HSE06 with spin–orbit coupling run on BiCu2AlSe4 (I-42m), conduction electrons finished: Seebeck coefficient at 300 K (doping 1e+18 per cm³) = -494 μV/K, Seebeck coefficient at 300 K (doping 1e+19 per cm³) = -298 μV/K, Seebeck coefficient at 300 K (doping 1e+20 per cm³) = -110 μV/K, Seebeck coefficient at 300 K (doping 1e+21 per cm³) = -27 μV/K
HSE06 with spin–orbit coupling run on Ag3CrO4Cl (P4/nmm), hole-type charge carriers finished: Seebeck coefficient at 300 K (doping 1e+18 per cm³) = 671 μV/K, Seebeck coefficient at 300 K (doping 1e+19 per cm³) = 473 μV/K, Seebeck coefficient at 300 K (doping 1e+20 per cm³) = 277 μV/K, Seebeck coefficient at 300 K (doping 1e+21 per cm³) = 93 μV/K
HSE06 with spin–orbit coupling run on Al2Si4O10(O2) (P-1), hole-type charge carriers (remark: The holes are so heavy that they may hop rather than move in bands, which the calculation assumes) finished: Seebeck coefficient at 300 K (doping 1e+18 per cm³) = 779 μV/K, Seebeck coefficient at 300 K (doping 1e+19 per cm³) = 581 μV/K, Seebeck coefficient at 300 K (doping 1e+20 per cm³) = 382 μV/K, Seebeck coefficient at 300 K (doping 1e+21 per cm³) = 174 μV/K
HSE06 with spin–orbit coupling run on Y3BiO3 (C2/m), conduction electrons finished: Seebeck coefficient at 300 K (doping 1e+18 per cm³) = -684 μV/K, Seebeck coefficient at 300 K (doping 1e+19 per cm³) = -486 μV/K, Seebeck coefficient at 300 K (doping 1e+20 per cm³) = -288 μV/K, Seebeck coefficient at 300 K (doping 1e+21 per cm³) = -97 μV/K
r²SCAN with spin–orbit coupling run on tin monotelluride (Pnma), conduction electrons (remark: The undoped crystal's own electrons and holes change the coefficient by 10 μV/K or more up to 10¹⁸ per cm³ at 300 K, up to 10¹⁹ at 600 K and up to 10¹⁹ at 900 K, and the second set's often at heavier doping and lower temperature too. Those values hang on the gap, and on giving electrons and holes the same relaxation time. r2SCAN usually makes a gap too narrow. HSE06 gives these bands a gap of 0.37 eV) finished: Seebeck coefficient at 300 K (doping 1e+18 per cm³) = -412 μV/K, Seebeck coefficient at 300 K (doping 1e+20 per cm³) = -69 μV/K, Seebeck coefficient at 300 K (doping 1e+21 per cm³) = -32 μV/K
HSE06 with spin–orbit coupling run on shirokshinite (KNaMg2Si4O10F2), hole-type charge carriers (remark: The holes are so heavy that they may hop rather than move in bands, which the calculation assumes) finished: Seebeck coefficient at 300 K (doping 1e+18 per cm³) = 740 μV/K, Seebeck coefficient at 300 K (doping 1e+19 per cm³) = 542 μV/K, Seebeck coefficient at 300 K (doping 1e+20 per cm³) = 344 μV/K, Seebeck coefficient at 300 K (doping 1e+21 per cm³) = 148 μV/K
HSE06 with spin–orbit coupling run on gallium orthovanadate (Cmcm), hole-type charge carriers finished: Seebeck coefficient at 300 K (doping 1e+18 per cm³) = 575 μV/K, Seebeck coefficient at 300 K (doping 1e+19 per cm³) = 378 μV/K, Seebeck coefficient at 300 K (doping 1e+20 per cm³) = 191 μV/K, Seebeck coefficient at 300 K (doping 1e+21 per cm³) = 75 μV/K
HSE06 with spin–orbit coupling run on ordered Sr0.25Ca0.75O (Pm-3m), conduction electrons finished: Seebeck coefficient at 300 K (doping 1e+18 per cm³) = -526 μV/K, Seebeck coefficient at 300 K (doping 1e+19 per cm³) = -329 μV/K, Seebeck coefficient at 300 K (doping 1e+20 per cm³) = -149 μV/K, Seebeck coefficient at 300 K (doping 1e+21 per cm³) = -38 μV/K
r²SCAN with spin–orbit coupling run on CaSnS2 (P2_1/m), conduction electrons (remark: The undoped crystal's own electrons and holes change the coefficient by 10 μV/K or more up to 10¹⁸ per cm³ at 900 K, and the second set's often at heavier doping and lower temperature too. Those values hang on the gap, and on giving electrons and holes the same relaxation time. r2SCAN usually makes a gap too narrow. HSE06 gives these bands a gap of 0.81 eV) finished: Seebeck coefficient at 300 K (doping 1e+18 per cm³) = -314 μV/K, Seebeck coefficient at 300 K (doping 1e+19 per cm³) = -140 μV/K, Seebeck coefficient at 300 K (doping 1e+20 per cm³) = -46 μV/K
r²SCAN with spin–orbit coupling run on In2O(PO4) (P-1), conduction electrons finished: Seebeck coefficient at 300 K (doping 1e+18 per cm³) = -485 μV/K, Seebeck coefficient at 300 K (doping 1e+19 per cm³) = -290 μV/K, Seebeck coefficient at 300 K (doping 1e+20 per cm³) = -120 μV/K, Seebeck coefficient at 300 K (doping 1e+21 per cm³) = -29 μV/K
r²SCAN with spin–orbit coupling run on α-potassium hydrogen fluoride, conduction electrons finished: Seebeck coefficient at 300 K (doping 1e+18 per cm³) = -422 μV/K, Seebeck coefficient at 300 K (doping 1e+19 per cm³) = -230 μV/K, Seebeck coefficient at 300 K (doping 1e+20 per cm³) = -77 μV/K
r²SCAN with spin–orbit coupling run on barium tritelluride (P-42_1m), conduction electrons (remark: The undoped crystal's own electrons and holes change the coefficient by 10 μV/K or more up to 10¹⁸ per cm³ at 900 K, and the second set's often at heavier doping and lower temperature too. Those values hang on the gap, and on giving electrons and holes the same relaxation time. r2SCAN usually makes a gap too narrow. HSE06 gives these bands a gap of 1.38 eV) finished: Seebeck coefficient at 300 K (doping 1e+18 per cm³) = -485 μV/K, Seebeck coefficient at 300 K (doping 1e+19 per cm³) = -288 μV/K, Seebeck coefficient at 300 K (doping 1e+20 per cm³) = -115 μV/K, Seebeck coefficient at 300 K (doping 1e+21 per cm³) = -58 μV/K
HSE06 with spin–orbit coupling run on LiH4IO6·H2O (P-1), conduction electrons finished: Seebeck coefficient at 300 K (doping 1e+18 per cm³) = -463 μV/K, Seebeck coefficient at 300 K (doping 1e+19 per cm³) = -268 μV/K, Seebeck coefficient at 300 K (doping 1e+20 per cm³) = -103 μV/K, Seebeck coefficient at 300 K (doping 1e+21 per cm³) = -21 μV/K
r²SCAN with spin–orbit coupling run on LaAs2P (Pm), hole-type charge carriers (remark: The undoped crystal's own electrons and holes change the coefficient by 10 μV/K or more up to 10¹⁹ per cm³ at 300 K, up to 10²⁰ at 600 K and up to 10²¹ at 900 K, and the second set's often at heavier doping and lower temperature too. Those values, of which some even have their sign reversed, hang on the overlap, and on giving electrons and holes the same relaxation time. r2SCAN can close a real gap. HSE06 gives these bands no gap) finished: Seebeck coefficient at 300 K (doping 1e+18 per cm³) = -3 μV/K, Seebeck coefficient at 300 K (doping 1e+19 per cm³) = 78 μV/K, Seebeck coefficient at 300 K (doping 1e+20 per cm³) = 154 μV/K, Seebeck coefficient at 300 K (doping 1e+21 per cm³) = 82 μV/K
r²SCAN with spin–orbit coupling run on BaGeN2 (Cmce), hole-type charge carriers finished: Seebeck coefficient at 300 K (doping 1e+18 per cm³) = 590 μV/K, Seebeck coefficient at 300 K (doping 1e+19 per cm³) = 392 μV/K, Seebeck coefficient at 300 K (doping 1e+20 per cm³) = 203 μV/K, Seebeck coefficient at 300 K (doping 1e+21 per cm³) = 73 μV/K
HSE06 with spin–orbit coupling run on half-Heusler FeZrTe, hole-type charge carriers finished: Seebeck coefficient at 300 K (doping 1e+18 per cm³) = 655 μV/K, Seebeck coefficient at 300 K (doping 1e+19 per cm³) = 457 μV/K, Seebeck coefficient at 300 K (doping 1e+20 per cm³) = 266 μV/K, Seebeck coefficient at 300 K (doping 1e+21 per cm³) = 102 μV/K
r²SCAN with spin–orbit coupling run on SrSnV2O8 (C2/c), hole-type charge carriers finished: Seebeck coefficient at 300 K (doping 1e+18 per cm³) = 702 μV/K, Seebeck coefficient at 300 K (doping 1e+19 per cm³) = 503 μV/K, Seebeck coefficient at 300 K (doping 1e+20 per cm³) = 308 μV/K, Seebeck coefficient at 300 K (doping 1e+21 per cm³) = 129 μV/K
r²SCAN with spin–orbit coupling run on ordered W0.75Mo0.25S2 (P-6m2), conduction electrons (remark: The undoped crystal's own electrons and holes change the coefficient by 10 μV/K or more up to 10¹⁸ per cm³ at 900 K, and the second set's often at heavier doping and lower temperature too. Those values hang on the gap, and on giving electrons and holes the same relaxation time. r2SCAN usually makes a gap too narrow) finished: Seebeck coefficient at 300 K (doping 1e+18 per cm³) = -503 μV/K, Seebeck coefficient at 300 K (doping 1e+19 per cm³) = -307 μV/K, Seebeck coefficient at 300 K (doping 1e+20 per cm³) = -139 μV/K, Seebeck coefficient at 300 K (doping 1e+21 per cm³) = -56 μV/K
HSE06 with spin–orbit coupling run on calcite-type scandium orthoborate, conduction electrons finished: Seebeck coefficient at 300 K (doping 1e+18 per cm³) = -632 μV/K, Seebeck coefficient at 300 K (doping 1e+19 per cm³) = -434 μV/K, Seebeck coefficient at 300 K (doping 1e+20 per cm³) = -241 μV/K, Seebeck coefficient at 300 K (doping 1e+21 per cm³) = -85 μV/K
r²SCAN with spin–orbit coupling run on ordered Ga0.875Al0.125Sb (F-43m), conduction electrons (remark: The undoped crystal's own electrons and holes change the coefficient by 10 μV/K or more up to 10¹⁸ per cm³ at 600 K and up to 10¹⁹ at 900 K, and the second set's often at heavier doping and lower temperature too. Those values hang on the gap, and on giving electrons and holes the same relaxation time. r2SCAN usually makes a gap too narrow. HSE06 gives these bands a gap of 0.76 eV) finished: Seebeck coefficient at 300 K (doping 1e+18 per cm³) = -158 μV/K, Seebeck coefficient at 300 K (doping 1e+19 per cm³) = -156 μV/K, Seebeck coefficient at 300 K (doping 1e+20 per cm³) = -70 μV/K
HSE06 with spin–orbit coupling run on KTlO2 (R-3m), conduction electrons finished: Seebeck coefficient at 300 K (doping 1e+18 per cm³) = -349 μV/K, Seebeck coefficient at 300 K (doping 1e+19 per cm³) = -165 μV/K, Seebeck coefficient at 300 K (doping 1e+20 per cm³) = -47 μV/K
HSE06 with spin–orbit coupling run on C4H5LiO2 (C2/c), hole-type charge carriers finished: Seebeck coefficient at 300 K (doping 1e+18 per cm³) = 602 μV/K, Seebeck coefficient at 300 K (doping 1e+19 per cm³) = 405 μV/K, Seebeck coefficient at 300 K (doping 1e+20 per cm³) = 216 μV/K
r²SCAN with spin–orbit coupling run on Cs2Hg3Ge2S8 (P-1), conduction electrons finished: Seebeck coefficient at 300 K (doping 1e+18 per cm³) = -371 μV/K, Seebeck coefficient at 300 K (doping 1e+19 per cm³) = -184 μV/K, Seebeck coefficient at 300 K (doping 1e+20 per cm³) = -63 μV/K, Seebeck coefficient at 300 K (doping 1e+21 per cm³) = -27 μV/K
HSE06 with spin–orbit coupling run on ferroelectric lithium metatantalate, conduction electrons finished: Seebeck coefficient at 300 K (doping 1e+18 per cm³) = -648 μV/K, Seebeck coefficient at 300 K (doping 1e+19 per cm³) = -451 μV/K, Seebeck coefficient at 300 K (doping 1e+20 per cm³) = -268 μV/K, Seebeck coefficient at 300 K (doping 1e+21 per cm³) = -126 μV/K